La2PtCuSi4 in Amm2, orthorhombic by r2SCAN → energy above hull 11 meV/atom, cohesive energy 5.38 eV/atom, states at Fermi level 0.24 per eV per atom, unenhanced Sommerfeld coefficient 4.48 mJ/(mol K²), density 7.00 g/cm³, formation energy with spin-orbit coupling -0.869 eV/atom
Gd3Am2O10 in C2/m, monoclinic by r2SCAN → energy above hull 36 meV/atom, cohesive energy 6.11 eV/atom, states at Fermi level 0.19 per eV per atom, unenhanced Sommerfeld coefficient 6.6 mJ/(mol K²), density 9.59 g/cm³, formation energy with spin-orbit coupling -3.182 eV/atom
LaYSc3 in C2/m, monoclinic by r2SCAN → energy above hull 103 meV/atom, cohesive energy 3.92 eV/atom, states at Fermi level 1.45 per eV per atom, unenhanced Sommerfeld coefficient 17.10 mJ/(mol K²), density 4.17 g/cm³
AgS in Cmcm, orthorhombic by r2SCAN → energy above hull 37 meV/atom, cohesive energy 2.98 eV/atom, states at Fermi level 0.31 per eV per atom, unenhanced Sommerfeld coefficient 1.48 mJ/(mol K²), density 5.29 g/cm³